crystal & space group & case & theory & remark & result \\
\hline
Sr$_4$CaAl$_9$ & R$\bar{3}$m, #166 & - & r2SCAN meta-GGA & metallic, and in good metals electrons carry most of the heat & bulk-to-shear modulus ratio 1.38; P-wave velocity V$_P$ 5.49 km/s; shear-wave speed c$_s$ 3.33 km/s; Debye-averaged speed of sound 3.68 km/s; T$_D$ 375 K; minimal lattice thermal conductivity (k$_{min}$) 0.79 W/mK \\
Pb(111)/NaTaO$_3$(001) interface & - & - & r2SCAN+rVV10 & this method failed a lab check: a work of adhesion's change between two substrates & interfacial work of separation 0.39 J m-2; work of adhesion (capped at twice the metal surface energy) 0.39 J m-2; angle of contact 99 deg \\
4H-silicon carbide & - & $\mathrm{Pb_{C}}$ center, Wyckoff position 2b at (1/3, 2/3, 0.44) & r2SCAN with HSE06 band edges & - & unpaired electron number in the q = +1 state 1; unpaired electron number in the q = 0 state 0.00 \\
amorphous TeO2 & - & Si on Te's site, mean over sites & r2SCAN meta-GGA & the same calculation in HSE06 failed its lab check; a learned potential made the glass & (+/0) charge transition level above the VBM 0.25 eV; (0/−) charge transition level above the VBM 2.40 eV; (−/2−) charge transition level above the VBM 1.65 eV; (0/2−) charge transition level above the VBM 2.02 eV \\
VRuP$_2$ & Pmc2$_1$, #26 & - & r2SCAN meta-GGA & - & enthalpy of formation -0.73 eV/atom \\
Ta$_4$AuC$_2$Sb & P$\bar{6}$m2, #187 & keeping the Ta$_4$AuC$_2$As lattice & r2SCAN meta-GGA & - & mean distance to the closest neighbouring atom 2.329 Å; average distance from the Sb site to its 6 nearest neighbors 2.795 Å \\
La$_2$ZnO$_4$ (1 1 1) surface & C2/m, #12 & top layer Zn, then O & r2SCAN meta-GGA & - & surface formation energy 0.55 J m-2 \\
TaRhGe & Pnma, #62 & - & r2SCAN meta-GGA & - & crystal density 12.95 g/cc; formation energy with respect to competing phases 27 meV atom⁻¹; cohesive energy (E$_{coh}$) 6.35 eV/atom; Fermi-level density of states 0.17 per eV per atom \\
Sc$_2$V$_4$Zn$_3$C$_3$ & C2/c, #15 & - & r2SCAN meta-GGA & - & 3d-projected local density of states at the Fermi level per eV per scandium atom 0.59; 3d-projected local density of states at the Fermi level per eV per vanadium atom 0.99; 3d-projected local density of states at the Fermi level per eV per zinc atom 0.017; 2p-projected local density of states at the Fermi level per eV per carbon atom 0.092 \\
CdY & Pm$\bar{3}$m, #221 & - & optB88-vdW & - & c$_{44}$ 41.64 GPa; Hill-averaged Poisson ratio 0.307; longitudinal sound speed in the polycrystalline material 3.892 km/s; shear sound speed (polycrystalline) 2.054 km/s; elastic-constant Debye temperature T$_D$ 230.3 K \\
RuLaRa2O6 & Fm-3m & - & r2SCAN meta-GGA & - & occupation n_5d per La atom 1.4; La 5d-band center vs. VBM (occupied states) -3.10 eV; occupation n_4f per La atom 0.3; La 4f-band center vs. VBM (occupied states) -2.00 eV; occupation n_4d per Ru atom 5.5; Ru 4d-band center vs. VBM (occupied states) -4.01 eV \\
Sc3AuGa2 & P4/mmm & - & r2SCAN meta-GGA & - & Drude plasma energy ħΩ_p 3.43 eV; root mean square (RMS) electron velocity on the Fermi surface 4.03 ×10⁵ m/s; λ × ρ$_0$ 18.4 ×10⁻¹⁶ Ω m²; lowest Drude plasma frequency 2.74 eV; ω$_p$,max 3.73 eV; resistivity scaling figure of merit ρλ for the best axis 15.5 ×10⁻¹⁶ Ω m² \\
MoPt$_2$ & Immm, #71 & - & r2SCAN meta-GGA & - & interband imaginary permittivity ε″ at 3 eV 31; interband imaginary permittivity ε″ at 5 eV 9.1 \\
FrH$_2$ & C2/m, #12 & - & r2SCAN+rVV10 & - & principal EFG component V$_{zz}$ at the Fr site 8.60 ×10²¹ V/m²; asymmetry parameter η of the Fr EFG tensor 0.16 \\
PbTiF$_6$ & Fm$\bar{3}$m, #225 & keeping the CaTiF$_6$ lattice & DFT (PBEsol) & - & minimum optical phonon frequency ω$_{min}$ at the Γ point (imaginary modes negative) -129.8 cm-1 \\
C$_{19}$H$_{16}$ClNO & P$\bar{1}$, #2 & - & HSE06 hybrid DFT & - & calculated electronic band gap 2.70 eV \\